AlGeSb (P-3m1, No. 164) was studied in DFT-PBEsol, where its K0 equals 54 GPa. La2FeCoCGe2 (Cm, No. 8) was studied in hybrid DFT (HSE06), where its density of states N(E) averaged over approximately EF ± 0.2 eV equals 0.358 states/eV per atom.